DFT results

pyrite-type SnO2 (Pa-3) by PBE => unit cell volume 137.1 Å³, number of formula units Z 4
intermetallic Y₂Ir₂In (Immm, No. 71) by HSE06 => unit cell volume 213.3 Å³, number of atoms in the cell 10, volume per atom 21.33 Å³
magnesium titanium oxide Mg₆TiO₈ (Fm3̄m, No. 225) by PET-OMAD-S (machine-learned potential) => unit cell volume (60 atoms) 601.3 Å³, volume per atom 10.02 Å³
InGa₄P₃As₂ (R3m, No. 160) by r²SCAN+rVV10 => unit cell volume (hexagonal axes) 662.7 Å³, number of formula units Z 3, volume per atom 22.09 Å³
intermetallic AuAg₄ (I4/mmm, No. 139) by HSE06 => unit cell volume (Z = 2) 176.5 Å³
Bi₂SbSe₅ (P2/m, No. 10) by r²SCAN+rVV10 => unit cell volume 1848 Å³, number of atoms in the cell 64
indium gallium aluminum oxide In₂GaAlO₆ (R3, No. 146) by PBE => unit cell volume (hexagonal axes) 330.4 Å³, number of formula units Z 3, volume per atom 11.01 Å³
CdGaS₂Cl (P2/m, No. 10) by PBE => unit cell volume 120.3 Å³, number of atoms in the cell 5, volume per atom 24.07 Å³
Cd₄Zn₄S₅Se₃ (P3m1, No. 156) by LDA => unit cell volume 360.7 Å³, number of formula units Z 1
intermetallic Sr₆CuAg (P3̄1c, No. 163) by r2SCAN => unit cell volume 736.6 Å³, number of formula units Z 2, volume per atom 46.04 Å³
Li13Mn4(PO4)3P4 (I-42m) by HSE06 => unit cell volume 881.3 Å³, number of atoms in the cell 72
Sc₄Mn₄Si₃Ge (Pm, No. 6) by PET-OMat-S (machine-learned potential) => unit cell volume 190.6 Å³, number of formula units Z 1, volume per atom 15.89 Å³
lead germanide PbGe₃ (P3m1, No. 156) by LDA => unit cell volume (8 atoms) 209.7 Å³, volume per atom 26.21 Å³
thorium bismuth antimonide ThBiSb (P4/nmm, No. 129) by vdW-DF-cx => unit cell volume 180.5 Å³, number of formula units Z 2
BaH2 (Pnma) by PBEsol => unit cell volume (12 atoms) 213.9 Å³
CrGeTe₃ (chromium germanium tritelluride) (Cmc2₁, No. 36) by r²SCAN+rVV10 => unit cell volume 547.6 Å³, number of atoms in the cell 20, volume per atom 27.38 Å³
Ge5Si3C2 (R3m) by HSE03 => unit cell volume (hexagonal axes) 523.5 Å³, number of formula units Z 3
Ba3Fe3TaSi2O14 (P321) by r²SCAN+U => unit cell volume 334.7 Å³, number of formula units Z 1
zincblende zinc telluride by PW91 => unit cell volume (8 atoms) 233.8 Å³
Pb₂SO₅ (C2/m, No. 12) by LAK => unit cell volume (32 atoms) 508.6 Å³
L21 TiFe₂Ga by r2SCAN (remark: doubtful) => unit cell volume (Z = 4) 211.9 Å³
Ru2Pt7 (P-31m) by MACE-MPA-0 (machine-learned potential) => unit cell volume (Z = 1) 136.7 Å³
rubidium mercury tin telluride Rb₂HgSnTe₄ (I4̄2m, No. 121) by vdW-DF2 => unit cell volume 816.1 Å³, number of atoms in the cell 16
CuFe₂O₄H (R3̄m, No. 166) by r²SCAN+rVV10 => unit cell volume (hexagonal axes) 240.2 Å³, number of formula units Z 3